1. EuZr(BO3)2 in R-3: r2SCAN (remark: the magnetic order is undecided) net moment 7.0 μB/formula unit
2. Mn2NiWO6 in R3: r2SCAN (remark: other calculations of this phase find no net moment) net moment 2.0 μB/formula unit
3. Mn5CoP5 in Cmc2_1: r²SCAN+rVV10 (remark: the magnetic order is undecided) net moment 0.00 μB/formula unit
4. CaAlSiN3 in Pc: r2SCAN net moment 0.00 μB/formula unit